{"compound": "RuLiZn2", "space_group": "P4/mmm", "method": "DFT-PBEsol", "unit cell volume (Z = 1) [Å³]": 51.97}
{"compound": "rhombohedral potassium scandium oxide KScO₂", "space_group": "No. 166", "method": "rev-vdW-DF2", "unit cell volume (hexagonal axes, 12 atoms) [Å³]": 164.4, "volume per atom [Å³]": 13.70}
{"compound": "tetragonal intermetallic TiAu₂", "space_group": "No. 139", "method": "DFT-PBE", "volume of the conventional unit cell (6 atoms) [Å³]": 103.3}
{"compound": "hexagonal ordered Hg₁.₅Zn₀.₅TeCl₂", "space_group": "No. 186", "method": "r2SCAN+rVV10", "cell volume V (20 atoms) [Å³]": 637.6}
{"compound": "cubic PoS₂", "space_group": "No. 225", "method": "DFT (LDA)", "unit cell volume (Z = 4) [Å³]": 289.5}
{"compound": "MoW3S7Te", "space_group": "P3m1", "method": "rev-vdW-DF2", "unit cell volume (12 atoms) [Å³]": 225.1, "volume per atom [Å³]": 18.76}
{"compound": "monoclinic (SOCl₂)₂(Cl₂)", "space_group": "No. 13", "method": "r2SCAN+D4", "cell volume [Å³]": 516.8, "number of formula units Z": 2}
{"compound": "trigonal gallium aluminum antimonide GaAl₅Sb₆", "space_group": "No. 156", "method": "DFT-PBE", "volume of the conventional unit cell (Z = 1) [Å³]": 362.5}